According to DFT-r2SCAN, tetragonal Pt3RhO5 (space group P42/m) (remark: the magnetic order is undecided) has a magnetic moment of 2.41 μB per formula unit.
At the DFT-r2SCAN level, tetragonal NbF4 (space group I4/mmm) shows a magnetic moment of 0.00 μB per formula unit.
According to DFT-r2SCAN, tetragonal Ac4Bi2MgO4 (space group I4/mmm) has a magnetic moment of 0.00 μB per formula unit.
At the r2SCAN+rVV10 level, monoclinic RbCrP2Se2S5 (space group C2) shows a magnetic moment of 0.00 μB per formula unit.
At the r2SCAN+U level, trigonal Ni2Rh2O5 (space group P-3) shows a magnetic moment of 0.00 μB per formula unit.
According to DFT-r2SCAN, Y3InAs3 (space group P4/nmm) has a magnetic moment of 0.00 μB per formula unit.
At the r2SCAN+rVV10 level, orthorhombic NbO2 (space group Pbcn) shows a magnetic moment of 0.97 μB per formula unit.
According to r2SCAN+rVV10, B2P2H10 (space group P1) has a magnetic moment of 0.00 μB per formula unit.
According to r2SCAN+rVV10, rhombohedral Tl4Y3NpS8 (space group R-3m) has a magnetic moment of 0.00 μB per formula unit.
According to DFT-r2SCAN, hexagonal LiCu3 (space group P63/mmc) has a magnetic moment of 0.00 μB per formula unit.
At the vdW-DF-cx level, cubic perovskite BaIrO3 shows a magnetic moment of 0.00 μB per formula unit.
At the DFT-r2SCAN level, Y4Zn3In (space group R-3m) shows a magnetic moment of 0.00 μB per formula unit.